Formula	Symmetry	Method	Remark	Result
WScMg₂SO₅	P1, no. 1	r²SCAN	-	volume of the conventional unit cell 123.3 Å³; number of atoms in the cell 10
Ga₂Cu₃Sb₃	P3, no. 143	r2SCAN+rVV10	-	volume of the unit cell (80 atoms) 1744 Å³; volume per atom 21.80 Å³
BaCaMgWN4	P-1	r²SCAN	-	conventional cell volume (Z = 4) 492.2 Å³
In₂Zn₃Se₆	R3, no. 146	PBEsol	-	unit cell volume (hexagonal axes, Z = 3) 825.2 Å³; volume per atom 25.01 Å³
Co4InGa	P-6m2	LDA	-	conventional cell volume (6 atoms) 71.50 Å³; volume per atom 11.92 Å³
ScRuGe	P-62m	r2SCAN+rVV10	-	volume of the unit cell (Z = 3) 143.6 Å³
B2 PtAl	Pm-3m	HSE06	-	cell volume V 28.80 Å³; number of atoms in the cell 2; volume per atom 14.40 Å³
Ag₂Pt₃Ti	Cmmm, no. 65	EAM (force field)	doubtful: it relaxed to a cell whose proportions differ from the given one's by over 8%	volume of the conventional unit cell (12 atoms) 187.1 Å³
hexagonal Pd2Ge	P-62m	r²SCAN	-	volume of the conventional unit cell 135.6 Å³; number of formula units Z 3
Ir₃BaO₆	Cmcm, no. 63	r²SCAN	-	conventional cell volume 610.8 Å³; number of formula units Z 4
Cu2Ag7	P-31m	HSE06	-	unit cell volume 149.2 Å³; number of atoms in the cell 9
WB₄	Immm, no. 71	r²SCAN	-	unit cell volume 85.39 Å³; number of atoms in the cell 10
Mn₂PI	Cm, no. 8	LDA	-	unit cell volume (Z = 2) 138.3 Å³
Nb₃Sr₄O₁₀	I4/mmm, no. 139	r2SCAN+rVV10	-	conventional cell volume (34 atoms) 463.8 Å³
Cu2PSe4	I-42m	SevenNet-l3i5 (machine-learned potential)	-	volume of the conventional unit cell 332.0 Å³; number of formula units Z 2
WNi2Co	Ama2	HSE06	doubtful: the cells may be in different spin or electronic states, so their differences needn't come from the stated change	unit-cell volume (Z = 4) 181.4 Å³; volume per atom 11.34 Å³
Pb3CdTe4	R-3m	PBEsol	-	cell volume (hexagonal axes) 760.3 Å³; number of formula units Z 3
Pt₃Ti₃Ge₂C	I4̄m2, no. 119	WC	-	conventional cell volume (18 atoms) 293.0 Å³; volume per atom 16.28 Å³
VNaS₂	P3̄m1, no. 164	r²SCAN	-	volume of the conventional unit cell 73.01 Å³; number of formula units Z 1
orthorhombic KCN	Pmmn, no. 59	vdW-DF2	-	volume of the conventional unit cell 137.7 Å³; number of formula units Z 2
SnSi3	P3m1	r²SCAN	-	volume of the unit cell 93.80 Å³; number of formula units Z 1
MgKSb	P4/nmm, no. 129	LDA	-	unit cell volume 177.8 Å³; number of atoms in the cell 6
CrIn₃F₆	Pmn2₁, no. 31	r2SCAN+U	-	volume of the conventional unit cell (Z = 2) 366.2 Å³
Ti₃Zr₂Pb₅O₁₅	Cm, no. 8	r²SCAN	-	unit-cell volume 678.5 Å³; number of atoms in the cell 50; volume per atom 13.57 Å³